crystal, space group, theory, remark, result
Nb-Mn compound Nb₁₅Mn, #65, GFN1-xTB (tight binding), -, cell volume 588.7 Å³; number of formula units Z 2; volume per atom 18.40 Å³
nickel(II) orthosilicate (Ni₂SiO₄), #227, BLYP, -, cell volume 552.2 Å³; number of atoms in the cell 56
Ca-Y-Ir compound CaYIr₄, #187, r2SCAN, -, cell volume 212.8 Å³; number of formula units Z 2
Cs₂Ge₂Cl₃Br₃, #8, PET-OMAD-S (machine-learned potential), -, cell volume 636.9 Å³; number of atoms in the cell 20
InGe₃O₃N₃, #162, HSE06, -, cell volume 253.4 Å³; number of formula units Z 2
NiCoF2Cl2, Cmmm, LDA, -, cell volume 160.6 Å³; number of formula units Z 2
Ga₄GeSb₂Te, #121, r2SCAN, -, cell volume 443.2 Å³; number of atoms in the cell 16
Ga₂In₆NAs₇, #1, PBEsol, -, cell volume 361.6 Å³; number of formula units Z 1
TiGe₂O₆, #5, rigid-ion Morse (force field), -, cell volume 317.1 Å³; number of formula units Z 2
rhombohedral perovskite mercury titanate, #167, r2SCANh, -, cell volume (hexagonal axes) 339.0 Å³; number of atoms in the cell 30
Mn-Fe-Co compound Mn₂FeCo, #47, MEAM (force field), doubtful: it relaxed to a cell whose proportions differ from the given one's by over 8%, cell volume 47.12 Å³; number of formula units Z 1; volume per atom 11.78 Å³
Mg-Au-Sn compound MgAu₂Sn, #225, HISS+SOC, -, cell volume 307.1 Å³; number of formula units Z 4; volume per atom 19.20 Å³